{"formula": "Ni0.625Mg0.375MoO4", "sg": "P2/c", "case": "random alloy", "xc": "HSE06", "calculated Eg [eV]": 3.42}
{"formula": "Rh3NiAl4", "sg": "P4/mmm", "xc": "BEEF-vdW", "calculated Eg [eV]": 0.00}
{"formula": "LiAlO2", "sg": "No. 115", "xc": "r2SCAN", "calculated Eg [eV]": 5.50}
{"formula": "Ba5Nb4O15", "sg": "P-3m1", "xc": "r2SCAN+rVV10", "calculated Eg [eV]": 3.19, "experimental value": "band gap 3.85 eV (layered perovskite)"}
{"formula": "SrCaPd2Al4Si2", "sg": "No. 5", "case": "+2.4% biaxial strain in the (100) plane", "xc": "HSE06", "calculated Eg [eV]": 0.00}
{"formula": "Ag3SnF7", "sg": "Cm", "case": "at 8 GPa", "xc": "PBEsol", "calculated Eg [eV]": 0.48}
{"formula": "Ra3Sr3Sb2N2", "sg": "No. 194", "xc": "HSE06", "calculated Eg [eV]": 1.38}
{"formula": "Mn2Fe", "sg": "No. 8", "xc": "r2SCAN", "calculated Eg [eV]": 0.00}
{"formula": "BaCuMnS3", "sg": "Cmcm", "xc": "r2SCAN", "calculated Eg [eV]": 0.00}
{"formula": "FePO4", "sg": "I41/a", "case": "at 6 GPa", "xc": "HISS", "calculated Eg [eV]": 4.25}
{"formula": "CuCoMnSe3", "sg": "P21/m", "xc": "HSE06", "calculated Eg [eV]": 0.00}
{"formula": "HfZrCl8", "sg": "No. 3", "xc": "HSE06", "calculated Eg [eV]": 4.83}
{"formula": "TaNbFe4Pt2", "sg": "No. 123", "case": "1 + 1 superlattice", "xc": "vdW-DF", "calculated Eg [eV]": 0.00}
{"formula": "FeO", "sg": "No. 139", "xc": "HSE03", "remark": "not the ground state", "calculated Eg [eV]": 0.00}
{"formula": "Au2CuAgIn8", "sg": "No. 139", "xc": "BLYP", "calculated Eg [eV]": 0.00}
{"formula": "RbGeBrF2", "sg": "No. 11", "xc": "HSE06", "calculated Eg [eV]": 4.70}
{"formula": "GaAlAs2", "sg": "No. 115", "case": "+3.6% shear strain between [100] and [001]", "xc": "GW (G0W0@PBE)", "calculated Eg [eV]": 1.58}
{"formula": "W3TiSi8", "sg": "P4/mmm", "xc": "AM05", "calculated Eg [eV]": 0.00}
{"formula": "SrMoON2", "sg": "P21/c", "xc": "r2SCAN", "calculated Eg [eV]": 0.84}
{"formula": "Ba2Zn11Mn2As2Te6Se6", "sg": "No. 115", "xc": "HSE06", "calculated Eg [eV]": 1.34}
{"formula": "FeIr7", "sg": "No. 225", "xc": "WC", "remark": "not the ground state", "calculated Eg [eV]": 0.00}
{"formula": "ZrS1.744O0.256", "sg": "No. 164", "case": "random substitutional alloy", "xc": "HSE06", "calculated Eg [eV]": 1.94}
{"formula": "C15H18BrNO3", "sg": "No. 4", "xc": "HSE06", "calculated Eg [eV]": 3.83}
{"formula": "Pd2VTe6", "sg": "No. 12", "xc": "HSE06", "calculated Eg [eV]": 0.00}